Computed values

1. Zn4Cd6SeSTe8 (P1): DFT-PBEsol volume of the unit cell 598.9 Å³, number of formula units Z 1, volume per atom 29.94 Å³
2. HfSi7C8 (P3m1): MACE-MPA-0 (machine-learned potential) volume of the unit cell (16 atoms) 180.4 Å³
3. La3AlC3 (Pmma): r2SCAN+rVV10 volume of the unit cell (Z = 2) 304.1 Å³, volume per atom 21.72 Å³
4. HfZr2TiN4 (P2/m): PET-OMAD-S (machine-learned potential) volume of the unit cell 88.74 Å³, number of formula units Z 1, volume per atom 11.09 Å³